At the r2SCAN + SOC level, Sr6YAl(BO3)6 (space group R-3) shows a valence spin splitting of 0.00 meV, a valence spin splitting coefficient α of 0.00 eV Å, a conduction spin splitting of 0.00 meV and a conduction spin splitting coefficient α of 0.00 eV Å.
At the DFT-r2SCAN level, Ni4Cu5 (space group I4/mmm) shows an absorption of a small sphere in water (400 to 700 nm) of 18 μm²/μm³ and an absorption of a small sphere in water (700 to 1350 nm) of 4.2 μm²/μm³.
According to r2SCAN+rVV10, Tl2HgGeSe4 (space group I-42m) has a mean Bader basin volume (Tl) of 27.6 Å³, a mean Bader basin volume (Hg) of 24.3 Å³, a mean Bader basin volume (Ge) of 15.2 Å³ and a mean Bader basin volume (Se) of 30.4 Å³.
According to r2SCAN+U, Sr4Mn3Ge3O15 (space group P6_3/m) has an electrons per atom (filled shells, O 2p) of 5.1 and a band centre from the Fermi level (filled shells, O 2p) of -3.75 eV.
At the DFT-r2SCAN level, ScNiPdGa (space group F-43m) shows a plasma frequency of 5.67 eV, a rms Fermi velocity of 5.89 ×10⁵ m/s and a resistivity times mean free path of 9.16 ×10⁻¹⁶ Ω m².
According to r2SCAN+U, Cu(HSeO3)2 (space group P2_1/c) has an energy above hull of 0.0 meV/atom and a density of 3.85 g/cm³.
According to DFT-r2SCAN, Ca2Au4Ga3Sn (space group P-4m2) has an interband ε2 (0.5 eV) of 65, an interband ε2 (0.75 eV) of 49, an interband ε2 (1 eV) of 33, an interband ε2 (1.25 eV) of 29, an interband ε2 (1.5 eV) of 27 and an interband ε2 (2 eV) of 15.
At the DFT-r2SCAN level, VRu2MoN4 (space group P-3m1) shows a calculated band gap of 0.0 eV.
At the r2SCAN+rVV10 level, In2SnBi2 (space group C2/m) shows a nearest neighbours (In–In) of 2.99 Å, a nearest neighbours (In–Sn) of 3.01 Å and a nearest neighbours (Sn–Bi) of 3.26 Å.
At the PBEsol+DMFT level, TaNb3Mn2 (space group Fmm2) shows a largest lasting moment of a d shell in the paramagnet of 0.739 μB, a largest instantaneous moment of a d shell of 2.153 μB and a mass enhancement of the quasiparticles of 1.477.
At the DFT-r2SCAN level, HfZn2Ge (space group P4/mmm) shows a colour CIELAB (L*) of 79, a colour CIELAB (a*) of 0.00, a colour CIELAB (b*) of -5 and a colour CIELAB (C*) of 5.
According to DFT-r2SCAN, Sc2RuAg3(0 0 1) surface (space group P4/mmm) (top layer half a plane of Ag, then Ag and Sc) has an outer atoms move out from slab middle (Ag) of -0.30 Å.
At the DFT-HSE06 level, a defect pair of carbon at the arsenic position and an arsenic-site vacancy in zincblende GaAs (remark: v_As can rearrange into a lower defect) shows a binding energy (positive if they attract) (C_As(-1) + v_As(+3) → C_As–v_As(+2)) of 0.95 eV, a binding energy (positive if they attract) (C_As(-1) + v_As(+1) → C_As–v_As(0)) of 0.52 eV and a binding energy (positive if they attract) (C_As(-1) + v_As(-1) → C_As–v_As(-2)) of -0.17 eV.
According to r2SCAN+D3, K2Si4O9 (space group P63/m) has a calculated least direct gap of 5.96 eV.
According to DFT-PBEsol, Mn3Al (space group P6_3/mmc) (cell parameters taken from Mn3Ga) has a mean distance to the nearest neighbour of 2.441 Å and a mean distance from the Al site to its 12 nearest neighbours of 2.544 Å.
According to DFT-r2SCAN, Ag2ZnSiO4 (space group Pc) has a refractive indices for light polarised (along b) of 2.001, a refractive indices for light polarised (at θ = 20° from z and φ = 180° from x) of 2.013 and a refractive indices for light polarised (at θ = 70° from z and φ = 0° from x) of 2.019.
According to DFT-r2SCAN, La3Mg3IrIn2 (space group P-62m) has a quadrupole coupling size (Mg) of 1.32 MHz, a highest NQR line (Mg) of 0.394 MHz, a field gradient Vzz (In) of -10.6 ×10²¹ V/m², a field gradient's asymmetry (In) of 0.00, a quadrupole coupling size (In) of 197 MHz and a highest NQR line (In) of 32.8 MHz.
At the PET-OMat-S+D3(BJ) (machine-learned potential) level, Hf2ZrSnSe8 (space group P3m1) (+2.4% shear strain between [11-20] and [0001]) shows a lowest optical phonon at the zone centre (negative if imaginary) of 16.08 cm⁻¹.
At the DFT-r2SCAN level, CaGeTe2 (space group R-3m) (at 2 GPa) shows a lowest optical phonon at the zone centre (negative if imaginary) of 61.97 cm⁻¹, a mean electronic relative permittivity of 12.24 and a long-wavelength refractive index (mean over directions) of 3.499.
At the r2SCAN+rVV10 level, amorphous Sb27Ge5S50Se18 (remark: a learned potential made the glass) shows a density of 4.00 g/cm³.
According to DFT-r2SCAN, NaTiSbO5 (space group C2/c) has an energy above hull of 25 meV/atom, a cohesive energy of 5.15 eV/atom, a density of 4.32 g/cm³ and a formation energy with spin-orbit coupling of -2.335 eV/atom.
At the HSE06 under pressure (with r2SCAN's cells and pressures) level, Cs2AgErBr6 (space group Fm-3m) (remark: 4f levels left out) shows a least direct HSE06 gap's slope with the logarithm of the volume of -4.86 eV.
At the DFT-r2SCAN level, Fe2Ni6Ir (space group C2/m) shows a states at Fermi level with spin-orbit coupling of 0.80 per eV per atom and a cohesive energy with spin-orbit coupling of 4.84 eV/atom.
According to r2SCAN+rVV10, Re3SiAs6 (space group I4/mmm) has a magnetic moment of 0.0 μB per atom.
At the DFT-r2SCAN level, ordered Ga0.5Al1.5O3 (space group P-1) shows an electrons per atom (filled shells, O 2p) of 5.1 and a band centre from the valence band top (filled shells, O 2p) of -2.83 eV.
According to r2SCAN+rVV10, Ba2BiSe4 (space group Pbam) has a resistivity times mean free path along worst axis of 61.4 ×10⁻¹⁶ Ω m².
According to DFT-r2SCAN, IrSbTe (space group P2_13) (+1% (111) biaxial strain) has a volume of 23 Å³ per atom.
At the DFT-r2SCAN level, FeCo3P4 (space group Pm) shows a mean Bader basin volume (Fe) of 9.1 Å³, a mean Bader basin volume (Co) of 9.4 Å³ and a mean Bader basin volume (P) of 13.1 Å³.
According to PBEsol+DMFT, LaNiSi2 (space group R3m) has a calculated band gap of 0.0 eV.
According to DFT-HSE06, CaNbF7 (space group P2_1/m) has a calculated band gap of 6.8 eV.
At the r2SCAN with HSE06 band edges level, interstitial H in tetragonal zircon BiVO4 (space group I41/amd) (remark: further charges may be stable) shows a zero phonon line (hole capture at charge 0) of 2.76 eV, a relaxation energy (hole capture at charge 0) of 0.99 eV, a mean phonon energy (hole capture at charge 0) of 82 meV, a lower bound on the Huang Rhys factor (hole capture at charge 0) of 12.2, a classical barrier to nonradiative capture (hole capture at charge 0) of 0.79 eV and an emission peak if radiative (hole capture at charge 0) of 1.77 eV.
At the r2SCAN+U+rVV10 level, VF3·2H2O (space group P2_1/c) shows an electrons per atom (filled shells, V 3d) of 3.0, a band centre from the valence band top (filled shells, V 3d) of -2.32 eV, an electrons per atom (filled shells, O 2p) of 5.0, a band centre from the valence band top (filled shells, O 2p) of -5.37 eV, an electrons per atom (filled shells, H 1s) of 0.3 and a band centre from the valence band top (filled shells, H 1s) of -8.34 eV.